{"formula": "ordered Ga0.25Al0.75As", "sg": "No. 215", "xc": "r2SCAN", "number of electrons in occupied 4p states per As atom": 3.8, "arsenic 4p band centre (filled states only, valence band top at zero) [eV]": -2.60}
{"formula": "V2Zn", "sg": "P21/m", "xc": "r2SCAN", "number of electrons in occupied 3d states per V atom": 4.0, "band center ε_3d − EF of occupied V states [eV]": -1.63, "number of electrons in occupied 3d states per Zn atom": 9.9, "band center ε_3d − EF of occupied Zn states [eV]": -7.39}
{"formula": "La4OS4Cl2", "sg": "No. 36", "xc": "r2SCAN", "number of electrons in occupied 5d states per La atom": 1.5, "lanthanum 5d band centre (filled states only, valence band top at zero) [eV]": -2.72, "number of electrons in occupied 4f states per La atom": 0.2, "lanthanum 4f band centre (filled states only, valence band top at zero) [eV]": -1.53, "number of electrons in occupied 2p states per O atom": 4.7, "oxygen 2p band centre (filled states only, valence band top at zero) [eV]": -2.97}
{"formula": "TiVFeRu", "sg": "No. 99", "xc": "r2SCAN", "number of electrons in occupied 4d states per Ru atom": 7.4, "band center ε_4d − EF of occupied Ru states [eV]": -3.26}
{"formula": "Ca4Mn3SbO12", "sg": "No. 2", "xc": "r²SCAN+U", "number of electrons in occupied 3d states per Mn atom": 4.8, "band center ε_3d − EF of occupied Mn states [eV]": -4.78, "number of electrons in occupied 5s states per Sb atom": 0.6, "band center ε_5s − EF of occupied Sb states [eV]": -9.82, "number of electrons in occupied 5p states per Sb atom": 1.0, "band center ε_5p − EF of occupied Sb states [eV]": -6.56}
{"formula": "RhPt7Bi2Sb2", "sg": "I4/mmm", "xc": "r2SCAN", "number of electrons in occupied 4d states per Rh atom": 8.2, "band center ε_4d − EF of occupied Rh states [eV]": -2.76, "number of electrons in occupied 5d states per Pt atom": 9.0, "band center ε_5d − EF of occupied Pt states [eV]": -3.56, "number of electrons in occupied 6s states per Bi atom": 1.9, "band center ε_6s − EF of occupied Bi states [eV]": -11.09}
{"formula": "AgTeCl", "sg": "C2/m", "xc": "r²SCAN+rVV10", "number of electrons in occupied 4d states per Ag atom": 9.7, "band center ε_4d − EF of occupied Ag states [eV]": -4.19, "number of electrons in occupied 5s states per Te atom": 1.9, "band center ε_5s − EF of occupied Te states [eV]": -11.56, "number of electrons in occupied 5p states per Te atom": 4.0, "band center ε_5p − EF of occupied Te states [eV]": -3.18}
{"formula": "Ca2MnSbO6", "sg": "No. 2", "xc": "r²SCAN+U", "number of electrons in occupied 3d states per Mn atom": 4.9, "manganese 3d band centre (filled states only, valence band top at zero) [eV]": -3.84, "number of electrons in occupied 5s states per Sb atom": 0.7, "antimony 5s band centre (filled states only, valence band top at zero) [eV]": -8.81, "number of electrons in occupied 5p states per Sb atom": 1.1, "antimony 5p band centre (filled states only, valence band top at zero) [eV]": -5.55}
{"formula": "Hf4MnCu", "sg": "No. 123", "xc": "r2SCAN", "number of electrons in occupied 5d states per Hf atom": 3.2, "band center ε_5d − EF of occupied Hf states [eV]": -1.75, "number of electrons in occupied 3d states per Mn atom": 5.5, "band center ε_3d − EF of occupied Mn states [eV]": -2.79, "number of electrons in occupied 3d states per Cu atom": 9.6, "band center ε_3d − EF of occupied Cu states [eV]": -3.54}
{"formula": "MnNi2ZnN", "sg": "No. 123", "xc": "r2SCAN", "number of electrons in occupied 2p states per N atom": 4.4, "band center ε_2p − EF of occupied N states [eV]": -6.55}
{"formula": "RhPdZnIn", "sg": "No. 216", "xc": "r2SCAN", "number of electrons in occupied 5s states per In atom": 1.2, "band center ε_5s − EF of occupied In states [eV]": -6.85, "number of electrons in occupied 5p states per In atom": 2.4, "band center ε_5p − EF of occupied In states [eV]": -4.02}
{"formula": "BaRuSb2", "sg": "No. 63", "xc": "r²SCAN+rVV10", "number of electrons in occupied 5p states per Ba atom": 6.0, "band center ε_5p − EF of occupied Ba states [eV]": -13.43, "number of electrons in occupied 4d states per Ru atom": 7.7, "band center ε_4d − EF of occupied Ru states [eV]": -1.87, "number of electrons in occupied 5s states per Sb atom": 1.7, "band center ε_5s − EF of occupied Sb states [eV]": -9.46}